Calculated properties

| Compound | Symmetry | Theory | Result |
|---|---|---|---|
| AgPdF4 | I4/mcm, no. 140 | DFT (r2SCAN) | energy above the convex hull 55 meV per atom; cohesive energy Ec 3.12 eV per atom; total density of states (TDOS) at EF 0.54 per eV per atom; bare Sommerfeld coefficient 7.62 mJ/(mol K²); ρ_calc 5.98 g cm⁻³ |
| cubic Pb2Sb2O7 | - | DFT (r2SCAN) | energy above the convex hull 93 meV per atom; cohesive energy Ec 4.20 eV per atom; total density of states (TDOS) at EF 0.37 per eV per atom; bare Sommerfeld coefficient 9.5 mJ/(mol K²); ρ_calc 8.32 g cm⁻³; formation energy with SOC -1.348 eV per atom |
| Y2Pd2Cu15 | R-3m | DFT (r2SCAN) | energy above the convex hull 31 meV per atom; cohesive energy Ec 4.13 eV per atom; total density of states (TDOS) at EF 0.34 per eV per atom; bare Sommerfeld coefficient 15.4 mJ/(mol K²); ρ_calc 8.57 g cm⁻³ |
| Pt2AuB | R3m, no. 160 | DFT (r2SCAN) | energy above the convex hull 100 meV per atom; cohesive energy Ec 5.36 eV per atom; total density of states (TDOS) at EF 0.28 per eV per atom; bare Sommerfeld coefficient 2.60 mJ/(mol K²); ρ_calc 17.14 g cm⁻³; formation energy with SOC -0.085 eV per atom |
| Ca2PbOsO6 | R3, no. 146 | DFT (r2SCAN) | energy above the convex hull 65 meV per atom; cohesive energy Ec 5.23 eV per atom; total density of states (TDOS) at EF 0.38 per eV per atom; bare Sommerfeld coefficient 8.9 mJ/(mol K²); ρ_calc 6.61 g cm⁻³; formation energy with SOC -1.997 eV per atom |
| TbRuAsO | P4/nmm, no. 129 | DFT (r2SCAN) | energy above the convex hull 0.0 meV per atom; total density of states (TDOS) at EF 0.23 per eV per atom; bare Sommerfeld coefficient 2.20 mJ/(mol K²); ρ_calc 8.88 g cm⁻³ |
| YbFe2 | P63/mmc | DFT (r2SCAN) | energy above the convex hull 126 meV per atom; cohesive energy Ec 3.67 eV per atom; total density of states (TDOS) at EF 1.09 per eV per atom; bare Sommerfeld coefficient 7.71 mJ/(mol K²); ρ_calc 9.36 g cm⁻³; formation energy with SOC 0.090 eV per atom |
| BaCaCuGeSi2 | Fmmm | DFT (r2SCAN) | energy above the convex hull 52 meV per atom; cohesive energy Ec 4.05 eV per atom; total density of states (TDOS) at EF 0.16 per eV per atom; bare Sommerfeld coefficient 2.28 mJ/(mol K²); ρ_calc 4.38 g cm⁻³ |
| CaCuSi | P-6m2, no. 187 | DFT (r2SCAN) | energy above the convex hull 14 meV per atom; cohesive energy Ec 3.97 eV per atom; total density of states (TDOS) at EF 0.46 per eV per atom; bare Sommerfeld coefficient 3.27 mJ/(mol K²); ρ_calc 3.64 g cm⁻³ |
| CaMgAg4 | C2/m, no. 12 | DFT (r2SCAN) | energy above the convex hull 77 meV per atom; cohesive energy Ec 2.69 eV per atom; total density of states (TDOS) at EF 0.36 per eV per atom; bare Sommerfeld coefficient 5.04 mJ/(mol K²); ρ_calc 6.89 g cm⁻³ |
| La4MgFe | Immm, no. 71 | DFT (r2SCAN) | energy above the convex hull 109 meV per atom; cohesive energy Ec 3.63 eV per atom; total density of states (TDOS) at EF 1.03 per eV per atom; bare Sommerfeld coefficient 14.64 mJ/(mol K²); ρ_calc 5.60 g cm⁻³ |
| BaZn2Ga2 | P4/nmm, no. 129 | DFT (r2SCAN) | energy above the convex hull 37 meV per atom; cohesive energy Ec 2.51 eV per atom; total density of states (TDOS) at EF 0.40 per eV per atom; bare Sommerfeld coefficient 4.75 mJ/(mol K²); ρ_calc 6.17 g cm⁻³ |